Simulation summary

germania [C2] by r²SCAN => NN Ge–O separation 1.74 Å
Pd2GaAl8 [C2/m] by r²SCAN => nearest-neighbour Al–Al distance 2.43 Å, NN Ga–Al separation 2.56 Å, NN Pd–Al separation 2.57 Å
L21 TbPd2Sn by r²SCAN => NN Pd–Sn separation 2.93 Å, NN Tb–Pd separation 2.93 Å
strontium iodate [P-1] by r²SCAN => NN I–O separation 1.80 Å, NN Sr–O separation 2.49 Å
NaAcOCl2 [P4/nmm] by r²SCAN => NN Ac–O separation 2.46 Å, NN Na–Cl separation 2.67 Å
Ag3(CO3)2 [P-1] by r2SCAN+rVV10 => NN C–O separation 1.27 Å, NN Ag–O separation 2.17 Å
RbGaUBr6 [P-31c] by r2SCAN+U => NN U–Br separation 2.80 Å, NN Ga–Br separation 3.09 Å, NN Rb–Br separation 3.46 Å
Mg5AgAu2In2 [P4/mbm] by r²SCAN => NN Mg–Au separation 2.70 Å, NN Mg–Ag separation 2.83 Å, NN Au–In separation 2.90 Å
Ca2NiGa2 [C2/m] by r²SCAN => NN Ni–Ga separation 2.39 Å, NN Ca–Ga separation 3.05 Å
KTl2CdCl5 [Immm] by r2SCAN+rVV10 => NN Cd–Cl separation 2.51 Å, NN Tl–Cl separation 3.13 Å, NN K–Cl separation 3.61 Å
K3Hg3(SO3)2Br5 [Pnma] by r²SCAN => NN S–O separation 1.46 Å, NN Hg–S separation 2.42 Å, NN Hg–Br separation 2.48 Å, NN K–O separation 2.60 Å
dioxygen monofluoride [Cm] by r2SCAN+rVV10 => nearest-neighbour O–O distance 1.17 Å, NN O–F separation 1.73 Å
Ba3BPS7 [Pnma] by r2SCAN+rVV10 => NN B–S separation 1.82 Å, NN P–S separation 2.04 Å, NN Ba–S separation 3.07 Å
Rb2NaCeF8 [I-4m2] by r²SCAN => NN Ce–F separation 2.27 Å, NN Na–F separation 2.58 Å, NN Rb–F separation 2.76 Å
C15 ScIr2 [Fd-3m] by r²SCAN => nearest-neighbour Ir–Ir distance 2.60 Å, NN Sc–Ir separation 3.05 Å
C9H8F7NSi [P-1] by r2SCAN+rVV10 => NN H–C separation 1.09 Å, NN C–F separation 1.32 Å, nearest-neighbour C–C distance 1.39 Å, NN N–C separation 1.46 Å, NN Si–F separation 1.59 Å
BaAu2Ga [Pmmn] by r²SCAN => NN Au–Ga separation 2.70 Å, NN Ba–Au separation 3.42 Å
AgIr5S8 [F-43m] by r²SCAN => NN Ir–S separation 2.34 Å, NN Ag–S separation 2.43 Å
CsLi2SbI6 [R-3] by r2SCAN+rVV10 => NN Li–I separation 2.97 Å, NN Sb–I separation 3.02 Å, NN Cs–I separation 3.81 Å
VRu4Ge3 [I4/mmm] by r²SCAN => NN Ru–Ge separation 2.57 Å, NN V–Ru separation 2.61 Å
Nb2Ni9Zn [P4/mmm] by r²SCAN => NN Nb–Ni separation 2.50 Å, nearest-neighbour Ni–Ni distance 2.52 Å, NN Ni–Zn separation 2.52 Å
SrPH [P2_1/m] by r²SCAN => NN P–H separation 1.44 Å, NN Sr–H separation 2.70 Å
Sr2AgZn [P4/mmm] by r²SCAN => NN Sr–Zn separation 3.36 Å, NN Sr–Ag separation 3.38 Å
Y8Sn3SbTe4 [R-3m] by r2SCAN+rVV10 => NN Y–Sn separation 3.03 Å, NN Y–Sb separation 3.06 Å, NN Y–Te separation 3.14 Å